DFT results

- Ni4SiGe3 (Pm): GGA-PBEsol unit-cell volume (8 atoms) 102.5 Å³
- LaTaO4 (I41/a): GGA-PBEsol volume of the conventional unit cell 331.3 Å³, number of atoms in the cell 24
- Ba3SrBi2O9 (P-3m1): GGA-PBEsol unit cell volume 247.6 Å³, number of formula units Z 1
- tetragonal Fe$_{2}$Co$_{3}$Pt (P4mm, No. 99): SevenNet-0 (machine-learned potential) (remark: doubtful: it relaxed to a cell whose proportions differ from the given one's by over 8%) unit-cell volume (Z = 1) 69.92 Å³
- Mg3Pd3As4 (P-43m): MACE-MPA-0 (machine-learned potential) unit cell volume 215.5 Å³, number of formula units Z 1, volume per atom 21.55 Å³
- tetragonal Ni$_{6}$GaAl (P4/mmm, No. 123): PET-OMat-S (machine-learned potential) cell volume V 90.59 Å³, number of formula units Z 1, volume per atom 11.32 Å³
- tetragonal RbWN$_{2}$F (P4/mmm, No. 123): r²SCAN unit cell volume 68.68 Å³, number of atoms in the cell 5, volume per atom 13.74 Å³
- Hf3ZrC2 (Pm): GGA-PBEsol unit cell volume (6 atoms) 96.83 Å³
- tetragonal Li$_{2}$BeF$_{4}$ (I$\bar{4}$2m, No. 121): HSEsol unit cell volume (Z = 2) 148.4 Å³
- trigonal Pd$_{2}$HfS$_{6}$ (P3m1, No. 156): r2SCAN+rVV10 volume of the conventional unit cell 178.9 Å³, number of atoms in the cell 9
- tetragonal BaLaMnO$_{4}$ (I4mm, No. 107): r²SCAN cell volume V (Z = 2) 201.1 Å³
- monoclinic Sr$_{8}$NiZn$_{2}$ (C2/m, No. 12): r2SCAN+rVV10 cell volume V (22 atoms) 948.9 Å³, volume per atom 43.13 Å³